{"compound": "MgTi₂Co₃", "space_group": "P4/mmm, #123", "method": "r2SCAN meta-GGA", "bare Drude plasma energy [eV]": 4.24, "first (lowest) plasmon energy [eV]": 15.56, "solar absorptivity of the opaque material [%]": 47, "luminous transmittance T_lum for a 10 nm thin film [%]": 18, "bandwidth of hyperbolic dispersion [eV]": 0.00, "mean ε2 over 800–2500 nm (interband only, no Drude term)": 17}
{"compound": "ScMgIrCu", "space_group": "F4̄3m, #216", "method": "r2SCAN meta-GGA", "bare Drude plasma energy [eV]": 5.50, "first (lowest) plasmon energy [eV]": 13.24, "LSPR quality factor −ε′/ε″ (λ = 633 nm)": 0.82, "solar absorptivity of the opaque material [%]": 36, "luminous transmittance T_lum for a 10 nm thin film [%]": 40, "mean ε2 over 800–2500 nm (interband only, no Drude term)": 34}
{"compound": "Sc2MoIr5B2", "space_group": "P4/mbm", "method": "r2SCAN meta-GGA", "bare Drude plasma energy [eV]": 4.04, "lowest principal unscreened plasma frequency [eV]": 2.08, "first (lowest) plasmon energy [eV]": 16.95, "solar absorptivity of the opaque material [%]": 44, "luminous transmittance T_lum for a 10 nm thin film [%]": 16, "bandwidth of hyperbolic dispersion [eV]": 0.29}
{"compound": "Sr3Au8Al3", "space_group": "C2/m", "method": "r2SCAN meta-GGA", "bare Drude plasma energy [eV]": 3.94, "lowest principal unscreened plasma frequency [eV]": 3.20, "first (lowest) plasmon energy [eV]": 11.47, "LSPR quality factor −ε′/ε″ (λ = 633 nm)": 0.73, "solar absorptivity of the opaque material [%]": 33, "luminous transmittance T_lum for a 10 nm thin film [%]": 33}
{"compound": "ScMg₂Au", "space_group": "F4̄3m, #216", "method": "r2SCAN meta-GGA", "bare Drude plasma energy [eV]": 3.25, "first (lowest) plasmon energy [eV]": 11.97, "onset of interband transitions [eV]": 0.53, "LSPR quality factor −ε′/ε″ (λ = 633 nm)": 0.15, "solar absorptivity of the opaque material [%]": 46, "luminous transmittance T_lum for a 10 nm thin film [%]": 38}
{"compound": "FeCo2Al4", "space_group": "I4/mmm", "method": "r2SCAN meta-GGA", "bare Drude plasma energy [eV]": 3.07, "lowest principal unscreened plasma frequency [eV]": 2.79, "first (lowest) plasmon energy [eV]": 18.36, "LSPR quality factor −ε′/ε″ (λ = 633 nm)": 0.33, "solar absorptivity of the opaque material [%]": 43, "luminous transmittance T_lum for a 10 nm thin film [%]": 31}
{"compound": "ScCu₅Sn₂", "space_group": "P4/mmm, #123", "method": "r2SCAN meta-GGA", "bare Drude plasma energy [eV]": 4.83, "lowest principal unscreened plasma frequency [eV]": 4.50, "first (lowest) plasmon energy [eV]": 13.76, "LSPR quality factor −ε′/ε″ (λ = 633 nm)": 0.40, "solar absorptivity of the opaque material [%]": 37, "luminous transmittance T_lum for a 10 nm thin film [%]": 21}
{"compound": "SrPdAl", "space_group": "Pbcm, #57", "method": "r2SCAN meta-GGA", "bare Drude plasma energy [eV]": 3.25, "lowest principal unscreened plasma frequency [eV]": 1.91, "first (lowest) plasmon energy [eV]": 8.71, "LSPR quality factor −ε′/ε″ (λ = 633 nm)": 0.31, "solar absorptivity of the opaque material [%]": 42, "luminous transmittance T_lum for a 10 nm thin film [%]": 30}
{"compound": "LaScRuSi₂", "space_group": "I4̄m2, #119", "method": "r2SCAN meta-GGA", "bare Drude plasma energy [eV]": 3.26, "lowest principal unscreened plasma frequency [eV]": 2.44, "first (lowest) plasmon energy [eV]": 15.25, "solar absorptivity of the opaque material [%]": 48, "luminous transmittance T_lum for a 10 nm thin film [%]": 23, "bandwidth of hyperbolic dispersion [eV]": 0.00}
{"compound": "Y₂MgInC", "space_group": "P4/mmm, #123", "method": "r2SCAN meta-GGA", "bare Drude plasma energy [eV]": 3.89, "lowest principal unscreened plasma frequency [eV]": 3.50, "first (lowest) plasmon energy [eV]": 11.17, "solar absorptivity of the opaque material [%]": 52, "luminous transmittance T_lum for a 10 nm thin film [%]": 35, "bandwidth of hyperbolic dispersion [eV]": 0.00}
{"compound": "Hf₂IrGe₂", "space_group": "C2/m, #12", "method": "r2SCAN meta-GGA", "bare Drude plasma energy [eV]": 3.32, "lowest principal unscreened plasma frequency [eV]": 2.43, "first (lowest) plasmon energy [eV]": 19.52, "solar absorptivity of the opaque material [%]": 48, "luminous transmittance T_lum for a 10 nm thin film [%]": 22, "bandwidth of hyperbolic dispersion [eV]": 0.00}
{"compound": "Mg₃Pt₃Al", "space_group": "Cmmm, #65", "method": "r2SCAN meta-GGA", "bare Drude plasma energy [eV]": 5.55, "lowest principal unscreened plasma frequency [eV]": 4.27, "first (lowest) plasmon energy [eV]": 16.65, "LSPR quality factor −ε′/ε″ (λ = 633 nm)": 0.95, "solar absorptivity of the opaque material [%]": 31, "luminous transmittance T_lum for a 10 nm thin film [%]": 41}
{"compound": "CaPdZnGa₂", "space_group": "I4̄m2, #119", "method": "r2SCAN meta-GGA", "bare Drude plasma energy [eV]": 6.27, "first (lowest) plasmon energy [eV]": 12.82, "LSPR quality factor −ε′/ε″ (λ = 633 nm)": 1.0, "solar absorptivity of the opaque material [%]": 29, "luminous transmittance T_lum for a 10 nm thin film [%]": 40, "bandwidth of hyperbolic dispersion [eV]": 0.00}
{"compound": "CuAu2Zn", "space_group": "I4/mmm", "method": "r2SCAN meta-GGA", "bare Drude plasma energy [eV]": 9.41, "LSPR quality factor −ε′/ε″ (λ = 633 nm)": 8.0, "solar absorptivity of the opaque material [%]": 16, "luminous transmittance T_lum for a 10 nm thin film [%]": 58, "bandwidth of hyperbolic dispersion [eV]": 0.00, "mean ε2 over 800–2500 nm (interband only, no Drude term)": 8.9}
{"compound": "Ni₆Au₂NS", "space_group": "R3̄m, #166", "method": "r2SCAN meta-GGA", "bare Drude plasma energy [eV]": 2.90, "lowest principal unscreened plasma frequency [eV]": 2.42, "solar absorptivity of the opaque material [%]": 49, "luminous transmittance T_lum for a 10 nm thin film [%]": 36, "bandwidth of hyperbolic dispersion [eV]": 0.00, "mean ε2 over 800–2500 nm (interband only, no Drude term)": 34}
{"compound": "Y₃Ag₂Zn₂", "space_group": "C2/m, #12", "method": "r2SCAN meta-GGA", "bare Drude plasma energy [eV]": 3.02, "lowest principal unscreened plasma frequency [eV]": 2.24, "first (lowest) plasmon energy [eV]": 12.26, "LSPR quality factor −ε′/ε″ (λ = 633 nm)": 0.16, "solar absorptivity of the opaque material [%]": 42, "luminous transmittance T_lum for a 10 nm thin film [%]": 33}
{"compound": "Ca₈PdSn₂", "space_group": "C2/m, #12", "method": "r2SCAN meta-GGA", "bare Drude plasma energy [eV]": 1.89, "lowest principal unscreened plasma frequency [eV]": 1.41, "first (lowest) plasmon energy [eV]": 10.67, "LSPR quality factor −ε′/ε″ (λ = 633 nm)": 0.06, "solar absorptivity of the opaque material [%]": 49, "luminous transmittance T_lum for a 10 nm thin film [%]": 34}
{"compound": "Ag₄SbSe", "space_group": "P4/mmm, #123", "method": "r2SCAN meta-GGA", "bare Drude plasma energy [eV]": 3.64, "lowest principal unscreened plasma frequency [eV]": 1.87, "first (lowest) plasmon energy [eV]": 11.97, "solar absorptivity of the opaque material [%]": 55, "luminous transmittance T_lum for a 10 nm thin film [%]": 40, "bandwidth of hyperbolic dispersion [eV]": 0.43}